Q: What does r2SCAN give for Fe3Zn13 (Amm2, orthorhombic)?
A: The energy above the ground-state hull is 28 meV per atom, the cohesive energy is 2.06 eV atom⁻¹, the DOS(EF) is 0.36 per eV per atom, the unrenormalized Sommerfeld coefficient γ0 is 13.6 mJ/(mol K²) and the density ρ is 7.83 g/cc.

Q: What does r2SCAN give for TaFeSi (Cmcm, orthorhombic)?
A: The energy above the ground-state hull is 39 meV per atom, the cohesive energy is 6.25 eV atom⁻¹, the DOS(EF) is 0.46 per eV per atom, the unrenormalized Sommerfeld coefficient γ0 is 3.27 mJ/(mol K²), the density ρ is 10.88 g/cc and the E_form (SOC) is -0.490 eV atom⁻¹.

Q: What does r2SCAN+rVV10 give for HfZrS4 (C2/m)?
A: The S_vib(50 K) is 19.2 J/(mol K), the S_vib(100 K) is 54.0 J/(mol K), the S_vib(200 K) is 122.4 J/(mol K), the S_vib(298 K) is 174.0 J/(mol K), the S_vib(600 K) is 273.0 J/(mol K) and the S_vib(1000 K) is 348.0 J/(mol K).

Task: estimate the r2SCAN result for La2AgMnSe5 (Cmcm, orthorhombic).
Answer: energy above the ground-state hull 75 meV per atom, cohesive energy 4.45 eV atom⁻¹, DOS(EF) 0.27 per eV per atom, unrenormalized Sommerfeld coefficient γ0 5.85 mJ/(mol K²) and density ρ 6.34 g/cc

Q: What does r2SCAN give for Co4ZnGa3 (R-3m, rhombohedral)?
A: The energy above the ground-state hull is 22 meV per atom, the cohesive energy is 3.75 eV atom⁻¹, the DOS(EF) is 0.29 per eV per atom, the unrenormalized Sommerfeld coefficient γ0 is 5.52 mJ/(mol K²) and the density ρ is 9.15 g/cc.

Task: estimate the PBEsol+DMFT result for AgNiS2 (P6_3/mmc, hexagonal) (+1.5% (0001) biaxial strain).
Answer: γ 9.032 mJ/(mol K²)

Q: What does PBEsol+DMFT give for RhPdO2 delafossite (remark: doubtful: the k-mesh, or the interpolation on it, may be too coarse)?
A: The γ is 1.824 mJ/(mol K²).

Q: What does r2SCAN give for CaPb2PtO6 (Cmmm, orthorhombic)?
A: The energy above the ground-state hull is 43 meV per atom, the cohesive energy is 4.46 eV atom⁻¹, the DOS(EF) is 0.13 per eV per atom, the unrenormalized Sommerfeld coefficient γ0 is 3.0 mJ/(mol K²), the density ρ is 8.78 g/cc and the E_form (SOC) is -1.367 eV atom⁻¹.

Task: estimate the r2SCAN result for Heusler Ni2TaAl.
Answer: S_vib(50 K) 14.0 J/(mol K), S_vib(100 K) 45.6 J/(mol K), S_vib(200 K) 97.6 J/(mol K), S_vib(298 K) 133.6 J/(mol K), S_vib(600 K) 200.8 J/(mol K) and S_vib(1000 K) 251.2 J/(mol K)

Q: What does r2SCAN give for Ti3MoGa2 (P4/mmm, tetragonal)?
A: The energy above the ground-state hull is 58 meV per atom, the cohesive energy is 4.66 eV atom⁻¹, the DOS(EF) is 0.46 per eV per atom, the unrenormalized Sommerfeld coefficient γ0 is 6.48 mJ/(mol K²) and the density ρ is 6.66 g/cc.

Task: estimate the r2SCAN+U result for Cu2MnTi3(PO4)6 (P1).
Answer: energy above the ground-state hull 39 meV per atom, DOS(EF) 0.29 per eV per atom, unrenormalized Sommerfeld coefficient γ0 24.8 mJ/(mol K²) and density ρ 3.38 g/cc

Task: estimate the r2SCAN result for CaPd4In2Sn (R-3m, rhombohedral).
Answer: energy above the ground-state hull 75 meV per atom, cohesive energy 3.93 eV atom⁻¹, DOS(EF) 0.34 per eV per atom, unrenormalized Sommerfeld coefficient γ0 6.32 mJ/(mol K²), density ρ 9.17 g/cc and E_form (SOC) -0.603 eV atom⁻¹

Q: What does r2SCAN+rVV10 give for CaIrSn (P4/nmm, tetragonal)?
A: The energy above the ground-state hull is 28 meV per atom, the cohesive energy is 5.03 eV atom⁻¹, the DOS(EF) is 0.46 per eV per atom, the unrenormalized Sommerfeld coefficient γ0 is 3.21 mJ/(mol K²), the density ρ is 8.53 g/cc and the E_form (SOC) is -0.591 eV atom⁻¹.

Task: estimate the PBEsol+DMFT result for SrRh2B2 (0 1 0) (Fddd, orthorhombic) (7.0 Å thick layer).
Answer: γ 4.605 mJ/(mol K²)

Q: What does r2SCAN give for Ti3TaC4 (Pm-3m)?
A: The 300 K volume is 10.50 Å3/atom, the crystal density (300 K) is 7.37 g/cc, the static bulk modulus B0 is 284 GPa, the bulk modulus at 0 K is 278 GPa, the bulk modulus at 300 K is 275 GPa and the Cp(300 K) is 142.4 J/(mol K).

Q: What does PBEsol give for Sc2SSe2 (Immm, orthorhombic)?
A: The min. optical phonon freq. at Γ (imag. as negative) is 107.7 1/cm, the linear CTE α_avg (300 K) is 12.16 ppm/°C, the Grüneisen γ(300 K) is 1.082, the Cp at 300 K is 117.55 J/(mol K) and the entropy at 298.15 K is 159.60 J/(mol K).

Task: estimate the r2SCAN result for ScMn2Pd5 (I4/mmm).
Answer: energy above the ground-state hull 23 meV per atom, cohesive energy 4.56 eV atom⁻¹, DOS(EF) 0.34 per eV per atom, unrenormalized Sommerfeld coefficient γ0 6.48 mJ/(mol K²) and density ρ 9.34 g/cc

Task: estimate the r2SCAN result for Ti8Se3 (C2/m).
Answer: energy above the ground-state hull 0.0 meV per atom, cohesive energy 4.86 eV atom⁻¹, DOS(EF) 0.65 per eV per atom, unrenormalized Sommerfeld coefficient γ0 16.8 mJ/(mol K²) and density ρ 5.64 g/cc

Q: What does a learned potential, harmonic, at constant volume, without any electrons' part, on a structure that the potential relaxed and DFT didn't give for SrGe7N10 (Pc) (element: Sr)?
A: The harmonic heat capacity at 298 K by a learned potential is 302 J/(mol K).

Task: estimate the r2SCAN result for Sr2MgIn3Al4 (P-4m2, tetragonal).
Answer: energy above the ground-state hull 53 meV per atom, cohesive energy 2.99 eV atom⁻¹, DOS(EF) 0.21 per eV per atom, unrenormalized Sommerfeld coefficient γ0 5.0 mJ/(mol K²) and density ρ 4.32 g/cc

Q: What does r2SCAN give for CaAg2Au4Al (R-3m, rhombohedral)?
A: The energy above the ground-state hull is 100 meV per atom, the cohesive energy is 3.49 eV atom⁻¹, the DOS(EF) is 0.22 per eV per atom, the unrenormalized Sommerfeld coefficient γ0 is 4.24 mJ/(mol K²), the density ρ is 12.08 g/cc and the E_form (SOC) is -0.355 eV atom⁻¹.

Task: estimate the r2SCAN result for Sc6SnGe2Se3 (C2/m, monoclinic).
Answer: energy above the ground-state hull 45 meV per atom, cohesive energy 4.91 eV atom⁻¹, DOS(EF) 0.20 per eV per atom, unrenormalized Sommerfeld coefficient γ0 5.8 mJ/(mol K²), density ρ 4.93 g/cc and E_form (SOC) -1.348 eV atom⁻¹

Task: estimate the r2SCAN result for amorphous Mo68Ni18P14 (remark: a learned potential made the glass).
Answer: phonon entropy Sph (T = 300 K) 3.70 k_B per atom and zero point energy EZP 36.1 meV per atom

Q: What does r2SCAN+U give for CuMn3(PO4)4 (Pm, monoclinic)?
A: The energy above the ground-state hull is 32 meV per atom, the DOS(EF) is 0.09 per eV per atom, the unrenormalized Sommerfeld coefficient γ0 is 5.0 mJ/(mol K²) and the density ρ is 3.78 g/cc.